Compound; Space group; Case; Functional; Remark; Result
CaSb2O6 (10-11)/SnSe2 (0001) heterointerface; -; -; r2SCAN+rVV10 with HSE06 band edges; -; "VBO (film relative to the substrate) -1.92 eV; CBO (film relative to the substrate) 1.61 eV"
ScAl2In3Se6; Cm, monoclinic; -; DFT-PBEsol; -; "crystal density 5.456 g/cm³; average nearest-neighbor distance 2.722 angstrom; lattice parameter a 6.526 angstrom; b-axis length 11.29 angstrom; c 7.877 angstrom; conventional-cell β 105.9 deg"
Tb3Ni6Ga2; Im-3m; -; DFT-r2SCAN; -; "absolute value of eQV_zz/h at the gallium nucleus 17.9 MHz; frequency of the uppermost Ga NQR line 8.96 MHz"
Cu3NbS2Se2; Cmm2, #35; substitutional Tb on the Cu site, on the 4c site with fractional coordinates (0.25, 0.25, 0.48); r2SCAN with HSE06 band edges; further charges may be stable; "ZPL of the conduction-band-to-defect transition (initial charge state +2) 1.42 eV; lattice relaxation energy for electron capture by the +2 charge state 0.14 eV; mean phonon energy Eph for capture of an electron by the +2 charge state 23 meV; Huang–Rhys factor (lower bound) for electron capture in the +2 charge state 6.2; classical barrier for electron capture by multiphonon emission at a center of charge +2 2.82 eV; PL peak position for radiative electron capture by the +2 charge state 1.28 eV"
Ti3NbFe4; P4/mmm, tetragonal; -; DFT-r2SCAN; -; "stiffness coefficient c11 209 GPa; stiffness coefficient c12 63.3 GPa; stiffness coefficient c13 57.4 GPa; stiffness coefficient c33 222 GPa; stiffness coefficient c44 55.2 GPa; stiffness coefficient c66 56.5 GPa"
Ca2TaMoO6; P21/c; temperature: 300; r2SCAN+U; without scattering by spins; "maximum directional κL at 300 K from the r2SCAN+U phonon Boltzmann transport equation 6.56 W m-1 K-1; average lattice thermal conductivity of the isotopically pure crystal at 300 K (BTE, r2SCAN+U) 6.34 W m-1 K-1; r2SCAN+U phonon thermal conductivity in the a direction at 300 K from Boltzmann transport theory 6.27 W m-1 K-1; b-axis κL at 300 K from the phonon BTE with r2SCAN+U 6.12 W m-1 K-1; r²SCAN+U Boltzmann transport lattice thermal conductivity κ_lat along [001] at 300 K 6.56 W m-1 K-1"
Mo2V2FeCoGa2; P-4m2; -; PBEsol+DMFT; -; calculated energy gap 0.00 eV
LaPa3N6; P21/m; -; DFT-r2SCAN; -; E(VB) − E(VB−1) 0.00 eV